First-principles data

## FeSrNO2 (P4/mmm, no. 123)
DFT (PBEsol) results
unit-cell volume (5 atoms): 54.89 Å³
volume per atom: 10.98 Å³

## Ta4ZrC5 (R-3m, no. 166)
DFT (PBEsol) results
unit cell volume (hexagonal axes, 30 atoms): 337.3 Å³

## PtUGe (Imm2, no. 44)
DFT (r2SCAN) results
unit-cell volume (Z = 4): 240.6 Å³

## Al3BN2P2 (P3m1, no. 156)
PET-MAD-S 1.6 (machine-learned potential) results
volume of the conventional unit cell (Z = 1): 104.5 Å³

## ZnMgCsF6 (Imma, no. 74)
DFT (r2SCAN) results
conventional cell volume: 542.9 Å³
number of formula units Z: 4
volume per atom: 15.08 Å³

## HgMn3Te4 (P1, no. 1)
PET-OMat-S (machine-learned potential) results
unit-cell volume (8 atoms): 265.3 Å³

## HgCuTlTe2 (Pnma, no. 62)
r2SCAN+rVV10 results
conventional cell volume (20 atoms): 573.6 Å³

## ZnTe6O13 (R-3)
DFT (r2SCAN) results
volume of the unit cell (hexagonal axes): 1726 Å³
number of atoms in the cell: 120
volume per atom: 14.38 Å³

## SiGe (Imm2, no. 44)
DFT-LDA results
unit cell volume: 247.2 Å³
number of formula units Z: 6

## high quartz (silica)
DFT (r2SCAN) results
unit-cell volume (9 atoms): 124.6 Å³

## ordered LiAlTe0.5Se1.5 (C2, no. 5)
SCAN results
unit-cell volume (16 atoms): 395.6 Å³

## Ca2Au3In6 (P-62m)
DFT (r2SCAN) results
cell volume V (Z = 1): 274.9 Å³
volume per atom: 24.99 Å³

## Ni2ZrSc2 (R-3, no. 148)
DFT (r2SCAN) results
unit-cell volume (hexagonal axes): 813.1 Å³
number of atoms in the cell: 45

## Heusler GaNbCo2
DFT (r2SCAN) results
unit cell volume (Z = 4): 207.8 Å³
volume per atom: 12.99 Å³

## LuSe2 (Immm, no. 71)
vdW-DF-cx results
volume of the unit cell: 271.3 Å³
number of formula units Z: 4

## LuScCo4Al2 (P4/mmm)
DFT (r2SCAN) results
unit-cell volume (Z = 1): 111.1 Å³
volume per atom: 13.89 Å³